We ran r2SCAN meta-GGA on NbFeNi [Imma] and found that its elastic constant C11 is 353 GPa, its elastic constant C12 is 92.7 GPa, its elastic constant C13 is 134 GPa, its elastic constant C22 is 313 GPa, its elastic constant C23 is 159 GPa and its elastic constant C33 is 273 GPa. When O vacancy in SrAs2O6 [P-31m] is calculated with DD-RSH-CAM, the (2+/+) CTL above the VBM is 4.81 eV, the (2+/+) CTL below the CBM is 2.80 eV, the (+/0) CTL above the VBM is 5.04 eV, the (+/0) CTL below the CBM is 2.56 eV, the (0/-) CTL above the VBM is 5.91 eV and the (0/-) CTL below the CBM is 1.69 eV. We ran r2SCAN meta-GGA on hexagonal Ti6AlGe [No. 187] and found that its imaginary part of the dielectric constant due to interband transitions at 3 eV is 14 and its imaginary part of the dielectric constant due to interband transitions at 5 eV is 8.0. When monoclinic C5H4NBr3 [No. 12] is calculated with HSE06 hybrid DFT, the computed smallest valence-to-conduction band separation at the same k-point is 3.30 eV and the computed band gap including spin-orbit coupling is 3.18 eV.